First-principles data

## GaRhTh(10-10) [P-62m]
r2SCAN meta-GGA results
surface energy per unit area: 1.47 J/m^2

## La2Cu4Zn3Ga [P-4m2]
r2SCAN meta-GGA results
L* value: 85
a*: 0.00
CIE b*: 8
C* value in CIELAB color space: 8

## Sc4LaP4As [Imm2]
DFT (PBEsol) results
near-Fermi-level density of states (DOS, window half-width ≈ 0.4 eV): 0.172 states/eV per atom
shear modulus (VRH average): 53.96 GPa
Young's modulus E in the Hill approximation: 135.5 GPa
max. Γ phonon freq. (computed cell): 359.7 cm^-1
energy of mixing ΔE_mix (reference states: La5P4As and Sc5P4As, both in space group Immm): 76.37 meV per atom
Poisson's ratio (Hill): 0.256

## a-Ge16As17Se67
r2SCAN+rVV10 results
remark: a learned potential made the glass
phonon heat capacity C_v(500 K) in the harmonic approximation: 0.316 J g⁻¹ K⁻¹
phonon heat capacity C_v(600 K) in the harmonic approximation: 0.318 J g⁻¹ K⁻¹

## Y3NpPu2N6 [C2/m]
r2SCAN meta-GGA results
net magnetization: 0.00 μB/atom

## 1L-Mo0.5W0.5Te2/1L-HfNBr
r2SCAN+rVV10 with HSE06 band edges results
remark: this method failed a lab check: barrier for holes
valence band offset of HfNBr with respect to Mo0.5W0.5Te2: -2.14 eV

## K2LiRuF6 [I4/mmm]
r2SCAN meta-GGA results
electron DOS effective mass: 34 m_e
N_C (300 K): 4.9e+21 cm⁻³
energy separation to the next conduction band of the same spin: 1.51 eV
effective hole mass: 8.7 m_e
hole DOS effective mass: 9.2 m_e
VB effective density of states at 300 K: 7e+20 cm⁻³

## AuAg3La [I4mm]
r2SCAN meta-GGA results
ratio of absorption cross-section to particle volume for a small sphere suspended in water at wavelengths of 400 to 700 nm: 32 μm²/μm³
ratio of absorption cross-section to particle volume for a small sphere suspended in water at wavelengths of 700 to 1350 nm: 5.2 μm²/μm³

## Sc6GeS5 [C2/m]
r2SCAN meta-GGA results
compression modulus: 99 GPa

## Y2RuZn [P4/mmm]
r2SCAN meta-GGA results
phonon-induced electrical resistivity parallel to the basal plane at 300 K: 21.06 micro-ohm cm
c-axis ρ_e-ph at 300 K: 19.02 micro-ohm cm
electron-phonon interaction constant lambda: 0.487
mean free path l_e of conduction electrons at 300 K: 6.224 nm

## Ba3Ir(CN)3 [P63/m], Ir vacancy, in the growth that favours it most
r2SCAN with HSE06 band edges results
E_form at the VBM (q = +1): 2.19 eV

## Ni5Sb(001) [I4/mmm], no spin
r2SCAN+rVV10 results
remark: perhaps lowered by a distortion
surface energy per unit area: 1.87 J/m^2

## ZnSiSb2(110) [I-42d]
r2SCAN+rVV10 results
surface energy per unit area: 0.75 J/m^2

## CdNa2GeSe4 [I-42m]
DFT (PBEsol) results
theoretical energy band gap: 1.26 eV

## Sc2Cs3Cl9 [R-3c], at 300 K
r2SCAN+rVV10 results
median free path of the heat carriers: 9.5 nm
thermal-conductivity-weighted median phonon group velocity: 1.7 km s⁻¹
median τ of heat-carrying phonons: 5.3 ps

## PtPu [Cmcm]
r2SCAN meta-GGA results
6d-projected local density of states at the Fermi level per eV per plutonium atom: 0.58
5f-projected local density of states at the Fermi level per eV per plutonium atom: 0.76
5d-projected local density of states at the Fermi level per eV per platinum atom: 0.15

## silver titanyl phosphate [C2/c]
r2SCAN meta-GGA results
stiffness matrix element C44: 9.0 GPa
stiffness matrix element C55: 93.1 GPa
stiffness matrix element C66: 42.6 GPa
stiffness matrix element C15: 27.8 GPa
stiffness matrix element C25: 6.9 GPa
stiffness matrix element C35: -26.0 GPa

## CuNiCo [P3m1]
rSCAN results
volume per atom: 10.9 Å³ per atom

## C11H12N2O [P21]
r2SCAN+rVV10 shifted to the HSE06 gap results
refractive index along the b axis at 589 nm: 1.62
index of refraction for a-polarized light (589 nm): 1.83
refractive index at 589 nm normal to the ab plane: 1.90

## WMg2Li3O6 [C2/m]
HSE06 hybrid DFT results
theoretical smallest direct band-gap energy E_g,dir: 1.86 eV

## Pd3NaO4 [Pm-3n]
r2SCAN meta-GGA results
ratio of absorption cross-section to particle volume for a small sphere suspended in water at wavelengths of 400 to 700 nm: 18 μm²/μm³
ratio of absorption cross-section to particle volume for a small sphere suspended in water at wavelengths of 700 to 1350 nm: 9.6 μm²/μm³

## Cr4InAuS8 [F-43m], V(S)^0 (next to 3 Cr and 1 In), 28-atom cell
PBEsol+DMFT results
largest lasting magnetic moment of any d shell in the paramagnetic regime: 3.215 Bohr magnetons
largest instantaneous d-shell moment m_inst: 3.418 Bohr magnetons

## CaSrBaAs2 [Cmc21]
PET-OMAD-S (machine-learned potential) results
remark: without LO-TO splitting
highest Γ-point phonon frequency: 234 cm^-1

## ScNiIr2 [P4/mmm]
r2SCAN meta-GGA results
width of the hyperbolic region: 0.00 eV
average interband dielectric loss factor ε″ over the 800–2500 nm band: 56